Ca6HfSe6S2 (space group I4/mmm) / PET-OMAD-S (machine-learned potential) / volume of the conventional unit cell (30 atoms) 767.8 Å³ / volume per atom 25.59 Å³
YPtSb (space group F-43m) / PET-OMAD-S (machine-learned potential) / volume of the conventional unit cell (12 atoms) 278.8 Å³ / volume per atom 23.24 Å³
Li4SrSe2Cl2 (space group P4/mmm) / PET-MAD-S 1.6 (machine-learned potential) / unit cell volume 216.2 Å³ / number of formula units Z 1
V6PtAl (space group Pm-3) / r²SCAN / unit cell volume 109.0 Å³ / number of atoms in the cell 8